According to PBEsol, harmonic, at constant volume, Al3 Au1 La1 in I4mm, No. 107 (element: Au) has a harmonic heat capacity at 298 K by PBEsol of 114.5 J/(mol K).
According to PBEsol+DMFT, Co3Pt5 in Pmm2 has an electronic heat capacity coefficient γ of 170.56 mJ/(mol K²).
According to r2SCAN+rVV10, amorphous Hf67Sc33 oxide (remark: a learned potential made the glass) has a vibrational entropy at 300 K of 2.36 k_B per atom and a zero-point energy of 67.8 meV/atom.
According to r2SCAN meta-GGA, Ag1 Mn1 Zr2 in P4/mmm, No. 123 has an energy above hull of 69 meV/atom, a cohesive energy of 4.43 eV/atom, a states at Fermi level of 0.65 per eV per atom, an unenhanced Sommerfeld coefficient of 6.16 mJ/(mol K²) and a density of 7.40 g/cm³.
According to r2SCAN+rVV10, lutetium tritelluride (LuTe3) in Cmcm, No. 63 has an energy above hull of 30 meV/atom, a cohesive energy of 3.96 eV/atom, a states at Fermi level of 0.20 per eV per atom, an unenhanced Sommerfeld coefficient of 1.88 mJ/(mol K²), a density of 7.96 g/cm³ and a formation energy with spin-orbit coupling of -0.928 eV/atom.
According to r2SCAN meta-GGA, Al3 Sc2 Zn3 in Pm, No. 6 has an energy above hull of 55 meV/atom, a cohesive energy of 3.28 eV/atom, a states at Fermi level of 0.43 per eV per atom, an unenhanced Sommerfeld coefficient of 8.08 mJ/(mol K²) and a density of 4.59 g/cm³.
According to r2SCAN meta-GGA, Be1 Se2 Zn1 in Pmn2_1, No. 31 has an isochoric heat capacity (50 K) of 23.2 J/(mol K), an isochoric heat capacity (100 K) of 50.8 J/(mol K), an isochoric heat capacity (200 K) of 77.2 J/(mol K), an isochoric heat capacity (298 K) of 87.6 J/(mol K), an isochoric heat capacity (600 K) of 96.4 J/(mol K) and an isochoric heat capacity (1000 K) of 98.4 J/(mol K).
At the PBEsol+DMFT level, Al1 Hf2 V1 in P4/mmm, No. 123 shows an electronic heat capacity coefficient γ of 27.344 mJ/(mol K²).
At the r2SCAN meta-GGA level, Fe2 Pd5 Rh1 in Pbam, No. 55 shows an energy above hull of 31 meV/atom, a cohesive energy of 4.54 eV/atom, a states at Fermi level of 0.57 per eV per atom, an unenhanced Sommerfeld coefficient of 10.72 mJ/(mol K²) and a density of 10.87 g/cm³.
At the r2SCAN+rVV10 level, S1 Te2 Y3 in C2/m, No. 12 shows an energy above hull of 52 meV/atom, a cohesive energy of 5.31 eV/atom, a states at Fermi level of 0.36 per eV per atom, an unenhanced Sommerfeld coefficient of 5.04 mJ/(mol K²), a density of 5.86 g/cm³ and a formation energy with spin-orbit coupling of -1.789 eV/atom.
At the PBEsol+DMFT level, MnFe in Cmmm shows an electronic heat capacity coefficient γ of 14.762 mJ/(mol K²).
According to r2SCAN, harmonic, at constant volume, O11 Sr1 Ti5 in Pnma, No. 62 has a harmonic heat capacity at 298 K by r2SCAN of 318 J/(mol K).
At the r2SCAN meta-GGA level, Al2 Cu3 Zn1 in Imma, No. 74 shows an energy above hull of 19 meV/atom, a cohesive energy of 3.58 eV/atom, a states at Fermi level of 0.15 per eV per atom, an unenhanced Sommerfeld coefficient of 2.16 mJ/(mol K²) and a density of 6.76 g/cm³.
According to r2SCAN meta-GGA, Cu1 Mn3 S8 Sn2 in R3m, No. 160 has a vibrational entropy (50 K) of 42 J/(mol K), a vibrational entropy (100 K) of 139 J/(mol K), a vibrational entropy (200 K) of 314 J/(mol K), a vibrational entropy (298 K) of 437 J/(mol K), a vibrational entropy (600 K) of 671 J/(mol K) and a vibrational entropy (1000 K) of 847 J/(mol K).
According to r2SCAN meta-GGA, Be3 Te4 Zn1 in P-43m, No. 215 has a volume at 300 K of 24.38 Å³/atom, a density at 300 K of 5.13 g/cm³, a static bulk modulus of 57 GPa, a bulk modulus at 0 K of 56 GPa, a bulk modulus at 300 K of 55 GPa and a heat capacity at constant pressure at 300 K of 176.0 J/(mol K).
According to r2SCAN meta-GGA, VW2Si6 in C222 has an energy above hull of 32 meV/atom, a cohesive energy of 5.73 eV/atom, a states at Fermi level of 0.24 per eV per atom, an unenhanced Sommerfeld coefficient of 5.13 mJ/(mol K²), a density of 8.28 g/cm³ and a formation energy with spin-orbit coupling of -0.315 eV/atom.